r2SCAN+U gives MnCd2CeO6 (P21/c) an avg. Bader charge (Ce) of 2.36 e, an avg. Bader charge (Cd) of 1.30 e, an avg. Bader charge (Mn) of 2.04 e and an avg. Bader charge (O) of -1.17 e.

DFT (r2SCAN) gives gamma-CuTi-type AgZr an avg. Bader charge (Ag) of -0.78 e.

DFT (r2SCAN) gives Y2Pt5Ga (I4mm) an avg. Bader charge (Y) of 1.82 e, an avg. Bader charge (Pt) of -0.79 e and an avg. Bader charge (Ga) of 0.30 e.

r2SCAN+rVV10 gives AuGe3Te4 (Imm2) an avg. Bader charge (Au) of -0.22 e, an avg. Bader charge (Ge) of 0.39 e and an avg. Bader charge (Te) of -0.23 e.

r2SCAN+U gives K3Sr2UO6 (C2/m) an avg. Bader charge (K) of 0.81 e, an avg. Bader charge (Sr) of 1.56 e, an avg. Bader charge (U) of 2.71 e and an avg. Bader charge (O) of -1.38 e.

DFT (r2SCAN) gives Sn2Au2PdSb2 (C2/m) an avg. Bader charge (Pd) of -0.52 e, an avg. Bader charge (Au) of -0.73 e, an avg. Bader charge (Sn) of 0.67 e and an avg. Bader charge (Sb) of 0.32 e.

r2SCAN+U gives BaW3O9 (Pmma) an avg. Bader charge (Ba) of 1.66 e, an avg. Bader charge (W) of 3.02 e and an avg. Bader charge (O) of -1.19 e.

DFT (r2SCAN) predicts that PdNiSb (P4/nmm) has an avg. Bader charge (Ni) of -0.02 e, an avg. Bader charge (Pd) of -0.31 e and an avg. Bader charge (Sb) of 0.33 e.

DFT (r2SCAN) gives Pt2W3N (P4132) an avg. Bader charge (W) of 1.13 e, an avg. Bader charge (Pt) of -0.91 e and an avg. Bader charge (N) of -1.58 e.

DFT (r2SCAN) predicts that Na2SiS3 (P21/c) has an avg. Bader charge (Na) of 0.87 e, an avg. Bader charge (Si) of 2.69 e and an avg. Bader charge (S) of -1.48 e.

r2SCAN+rVV10 gives AgFr2Br4 (I4/mmm) an avg. Bader charge (Fr) of 0.85 e, an avg. Bader charge (Ag) of 0.66 e and an avg. Bader charge (Br) of -0.59 e.

r2SCAN+rVV10 predicts that NH5VO6P (Pca21) has an avg. Bader charge (N) of -1.18 e, an avg. Bader charge (H) of 0.54 e, an avg. Bader charge (V) of 2.32 e, an avg. Bader charge (P) of 3.88 e and an avg. Bader charge (O) of -1.29 e.

r2SCAN+rVV10 predicts that Bi4SnS7 (P21/m) has an avg. Bader charge (Bi) of 1.32 e, an avg. Bader charge (Sn) of 1.12 e and an avg. Bader charge (S) of -0.92 e.

r2SCAN+U predicts that PuYO4 (P4/mmm) has an avg. Bader charge (Y) of 2.27 e, an avg. Bader charge (Pu) of 2.64 e and an avg. Bader charge (O) of -1.23 e.

r2SCAN+rVV10 predicts that C36H26S4 (P-1) has an avg. Bader charge (C) of -0.06 e, an avg. Bader charge (H) of 0.05 e and an avg. Bader charge (S) of 0.19 e.

DFT (r2SCAN) gives Ba3AuIn (Fmmm) an avg. Bader charge (Ba) of 1.03 e, an avg. Bader charge (Au) of -1.55 e and an avg. Bader charge (In) of -1.54 e.

DFT (r2SCAN) predicts that PdNi4W (F-43m) has an avg. Bader charge (W) of 0.98 e, an avg. Bader charge (Ni) of -0.15 e and an avg. Bader charge (Pd) of -0.38 e.

DFT (r2SCAN) predicts that magnesium metagermanate (Pmma) has an avg. Bader charge (Mg) of 1.77 e, an avg. Bader charge (Ge) of 2.45 e and an avg. Bader charge (O) of -1.41 e.

r2SCAN+rVV10 gives Bi5InSr8 (I-4) an avg. Bader charge (Sr) of 1.34 e, an avg. Bader charge (In) of -1.18 e and an avg. Bader charge (Bi) of -1.92 e.

DFT (r2SCAN) gives GaYCa (Cmcm) an avg. Bader charge (Ca) of 0.97 e, an avg. Bader charge (Y) of 0.73 e and an avg. Bader charge (Ga) of -1.67 e.

r2SCAN+U gives MnV2O6 (C2/m) an avg. Bader charge (Mn) of 1.68 e, an avg. Bader charge (V) of 2.32 e and an avg. Bader charge (O) of -1.05 e.

DFT (r2SCAN) predicts that Sn2NbTi5 (I4/mmm) has an avg. Bader charge (Ti) of 0.68 e, an avg. Bader charge (Nb) of -0.88 e and an avg. Bader charge (Sn) of -1.26 e.

DFT (r2SCAN) gives AlIn3Mg6 (P-3m1) an avg. Bader charge (Mg) of 0.90 e, an avg. Bader charge (In) of -1.29 e and an avg. Bader charge (Al) of -1.54 e.

DFT (r2SCAN) gives CaKHF2 (P4/mmm) an avg. Bader charge (K) of 0.88 e, an avg. Bader charge (Ca) of 1.60 e, an avg. Bader charge (H) of -0.75 e and an avg. Bader charge (F) of -0.86 e.

DFT (r2SCAN) predicts that ZnCo2Y2 (P4/mbm) has an avg. Bader charge (Y) of 1.50 e, an avg. Bader charge (Co) of -1.12 e and an avg. Bader charge (Zn) of -0.76 e.

DFT (r2SCAN) gives La4GaGe2 (I-42d) an avg. Bader charge (La) of 1.32 e, an avg. Bader charge (Ga) of -1.63 e and an avg. Bader charge (Ge) of -1.83 e.

DFT (r2SCAN) gives In3AgAc2 (Cm) an avg. Bader charge (Ac) of 1.51 e, an avg. Bader charge (Ag) of -0.86 e and an avg. Bader charge (In) of -0.72 e.

r2SCAN+rVV10 predicts that In4GeS3 (Pmmn) has an avg. Bader charge (In) of 0.91 e, an avg. Bader charge (Ge) of -0.51 e and an avg. Bader charge (S) of -1.04 e.

r2SCAN+U predicts that Cu2TiV3(PO4)6 (P1) has an avg. Bader charge (Cu) of 1.14 e, an avg. Bader charge (Ti) of 2.49 e, an avg. Bader charge (V) of 2.25 e, an avg. Bader charge (P) of 3.91 e and an avg. Bader charge (O) of -1.46 e.

DFT (r2SCAN) gives Ni4Y3Si4 (Immm) an avg. Bader charge (Y) of 1.74 e, an avg. Bader charge (Ni) of -0.82 e and an avg. Bader charge (Si) of -0.49 e.

DFT (r2SCAN) gives copper disulfide (Pa-3) an avg. Bader charge (Cu) of 0.68 e and an avg. Bader charge (S) of -0.34 e.

DFT (r2SCAN) predicts that indium antimonate (I41md) has an avg. Bader charge (In) of 2.05 e, an avg. Bader charge (Sb) of 3.07 e and an avg. Bader charge (O) of -1.28 e.